{"formula": "monoclinic F6MnPd2", "sg": "C2/m", "xc": "r2SCAN+U", "remark": "the magnetic order is undecided", "largest local moment [μB]": 4.17, "spontaneous magnetization [T]": 0.00, "FM stabilisation energy against the most favourable competing order [meV per magnetic atom]": -59.2}
{"formula": "YMn2C2", "sg": "Fddd", "xc": "r²SCAN", "largest local moment [μB]": 1.88, "spontaneous magnetization [T]": 0.00, "absolute DOS spin polarization at EF [%]": 0.00, "FM stabilisation energy against the most favourable competing order [meV per magnetic atom]": -35}
{"formula": "perovskite MnO3Y", "xc": "r²SCAN", "largest local moment [μB]": 3.23, "spontaneous magnetization [T]": 0.00, "FM stabilisation energy against the most favourable competing order [meV per magnetic atom]": -6, "expt.": "ordered moment 3.1 μB (orthorhombic, for Mn, helical magnetic structure, neutron diffraction); MnO3Y (hexagonal, P63cm): saturation moment per atom 0.04 μB (in a saturating field, average per Mn over oxygen-deficient strained film on Al2O3 with coexisting ferromagnetic and antiferromagnetic regions, SQUID magnetometry)"}
{"formula": "FeIrO4", "sg": "I41md", "xc": "r2SCANh", "largest local moment [μB]": 3.89, "spontaneous magnetization [T]": 0.00}
{"formula": "hexagonal As2HfTa", "sg": "P-6m2", "xc": "r2SCAN+rVV10", "remark": "the magnetic order is undecided", "largest local moment [μB]": 0.21, "spontaneous magnetization [T]": 0.10, "absolute DOS spin polarization at EF [%]": 53, "FM stabilisation energy against the most favourable competing order [meV per magnetic atom]": 0.0}
{"formula": "YFe2Al", "sg": "P63/mmc", "xc": "r²SCAN", "largest local moment [μB]": 2.53, "spontaneous magnetization [T]": 0.00, "absolute DOS spin polarization at EF [%]": 0.00, "FM stabilisation energy against the most favourable competing order [meV per magnetic atom]": -25}
{"formula": "hexagonal ClF3Tc", "sg": "P63/m", "xc": "r2SCAN+rVV10", "largest local moment [μB]": 1.50, "spontaneous magnetization [T]": 0.00, "FM stabilisation energy against the most favourable competing order [meV per magnetic atom]": -46}
{"formula": "orthorhombic Co3Ga2Ge", "sg": "Cmmm", "xc": "r²SCAN", "largest local moment [μB]": 0.76, "spontaneous magnetization [T]": 0.32, "absolute DOS spin polarization at EF [%]": 24, "FM stabilisation energy against the most favourable competing order [meV per magnetic atom]": 18}
{"formula": "hexagonal BaCu2Ti4", "sg": "P63/mmc", "xc": "r²SCAN", "largest local moment [μB]": 0.96, "spontaneous magnetization [T]": 0.00, "absolute DOS spin polarization at EF [%]": 0.00}
{"formula": "rhombohedral Mn2NiO24P6V3", "sg": "R3", "xc": "r2SCAN+U", "largest local moment [μB]": 4.34, "spontaneous magnetization [T]": 0.08, "FM stabilisation energy against the most favourable competing order [meV per magnetic atom]": -2}
{"formula": "monoclinic Fe11O20Ti4", "sg": "C2/c", "xc": "r2SCAN+U", "largest local moment [μB]": 3.95, "spontaneous magnetization [T]": 1.08, "FM stabilisation energy against the most favourable competing order [meV per magnetic atom]": -46}
{"formula": "trigonal F6Li2Nb", "sg": "P-31m", "xc": "r²SCAN", "remark": "the magnetic order is undecided", "largest local moment [μB]": 0.50, "spontaneous magnetization [T]": 0.12, "FM stabilisation energy against the most favourable competing order [meV per magnetic atom]": 0.0}